First-principles data

r2SCAN with HSE06 band edges run on crystalline WAlC2 gate on amorphous ZrO2, with 7 O/nm² at the interface (remark: a learned potential made the glass; doubtful) finished: hole barrier = 4.197 eV
r2SCAN+rVV10 run on ThNi2 (0001)/Ge (111) junction finished: shortest distance across = 3.24 Å, interface dipole = -1.35 eV
DFT (r2SCAN) run on ZrVCr [Imma] finished: unscreened plasma energy of free electrons = 3.04 eV, lowest plasmon = 9.55 eV, plasmonic quality −ε1/ε2 at 633 nm = 0.26, sunlight absorbed by an opaque piece = 38 %, daylight through a 10 nm film = 18 %, mean interband ε2 from 800 to 2500 nm = 46
DFT (r2SCAN) run on Hf2CuSi4(110) slab [Cmcm], top layer Hf, then Si, Si and Cu finished: surface energy = 2.07 J/m2
DFT (r2SCAN) run on NdSbO4 [P21/c] finished: percent change of axes for 1 percent of volume (a) = 0.50, percent change of axes for 1 percent of volume (b) = 0.23, percent change of axes for 1 percent of volume (c) = 0.29
WC run on IrCoZn2 [P4/mmm] finished: computed band gap = 0.00 eV
r2SCAN+rVV10 run on C8H8Br2CoN4 [I4_122] finished: mean on site force constant (Co) = 129 N/m, mean on site force constant (C) = 832 N/m, mean on site force constant (N) = 627 N/m, mean on site force constant (H) = 234 N/m, mean on site force constant (Br) = 51 N/m
DFT (r2SCAN) run on VFeRhIr [I-4m2] finished: nearest neighbours (Fe–Rh) = 2.63 Å, nearest neighbours (V–Ir) = 2.63 Å, nearest neighbours (V–Rh) = 2.63 Å